Simulation summary

When Ir2Sr3Sb3 [Cmcm, No. 63] is calculated with r²SCAN+rVV10, the mean Bader charge (Sr) is 1.35 e, the mean Bader charge (Ir) is -1.36 e and the mean Bader charge (Sb) is -0.45 e. We ran r²SCAN on CuPd6Cr [P4/mmm, No. 123] and found that its mean Bader charge (Cr) is 1.05 e, its mean Bader charge (Pd) is -0.22 e and its mean Bader charge (Cu) is 0.29 e. When Ba6SeS5 [C2/m, No. 12] is calculated with r²SCAN+rVV10, the mean Bader charge (Ba) is 1.46 e, the mean Bader charge (Se) is -1.43 e and the mean Bader charge (S) is -1.47 e. We ran r²SCAN on Sc3CSe [P21/m] and found that its mean Bader charge (Sc) is 1.34 e, its mean Bader charge (C) is -2.42 e and its mean Bader charge (Se) is -1.59 e. We ran r²SCAN+U+rVV10 on RbWOBr4 [C2/m] and found that its mean Bader charge (Rb) is 0.83 e, its mean Bader charge (W) is 2.37 e, its mean Bader charge (O) is -1.13 e and its mean Bader charge (Br) is -0.52 e. We ran r²SCAN on ZnNi(CN)4 [P42/mcm] and found that its mean Bader charge (Zn) is 1.39 e, its mean Bader charge (Ni) is 0.80 e, its mean Bader charge (C) is 0.92 e and its mean Bader charge (N) is -1.47 e. We ran r²SCAN+rVV10 on RbScGeTe3 [P21/m] and found that its mean Bader charge (Rb) is 0.79 e, its mean Bader charge (Sc) is 1.70 e, its mean Bader charge (Ge) is 0.31 e and its mean Bader charge (Te) is -0.94 e. When Ru4BiGd3O14 [R-3m, No. 166] is calculated with r²SCAN, the mean Bader charge (Gd) is 2.19 e, the mean Bader charge (Bi) is 2.00 e, the mean Bader charge (Ru) is 1.89 e and the mean Bader charge (O) is -1.15 e. When Hg3OCl2 [P-1, No. 2] is calculated with r²SCAN+rVV10, the mean Bader charge (Hg) is 0.67 e, the mean Bader charge (O) is -0.97 e and the mean Bader charge (Cl) is -0.52 e. When IrMg3Y4 [P4/mmm, No. 123] is calculated with r²SCAN, the mean Bader charge (Y) is 1.20 e, the mean Bader charge (Mg) is -0.73 e and the mean Bader charge (Ir) is -2.58 e. We ran r²SCAN+U+rVV10 on Bi2MnCl8 [C2/m] and found that its mean Bader charge (Bi) is 1.77 e, its mean Bader charge (Mn) is 1.46 e and its mean Bader charge (Cl) is -0.63 e. When MoNb10 [C2/m, No. 12] is calculated with r²SCAN, the mean Bader charge (Nb) is 0.08 e and the mean Bader charge (Mo) is -0.76 e.